Crystal; Symmetry; Method; Result
triclinic KAg2RhCl8; P-1; r2SCAN+rVV10; cell volume (12 atoms) 281.0 Å³
orthorhombic Ba2Y2AgAuSe2Te4; Amm2; DFT (PBEsol); "unit cell volume 691.2 Å³; number of formula units Z 2"
cubic CuAg3; Pm-3m; DFT-LDA; "cell volume 59.44 Å³; number of atoms in the cell 4"
LiScRhPt; F-43m; WC; cell volume V (16 atoms) 234.8 Å³
Cs2S; P63/mmc; DFT (PBEsol); "unit cell volume 218.3 Å³; number of formula units Z 2"
orthorhombic MgZrPd2; Cmcm; BEEF-vdW; "unit cell volume (16 atoms) 296.4 Å³; volume per atom 18.52 Å³"
cubic Ti3AgN; Pm-3m; r2SCAN meta-GGA; "unit-cell volume 70.65 Å³; number of formula units Z 1; volume per atom 14.13 Å³"
trigonal MoHfP2; P-3m1; DFT (PBE); "unit-cell volume 64.38 Å³; number of atoms in the cell 4"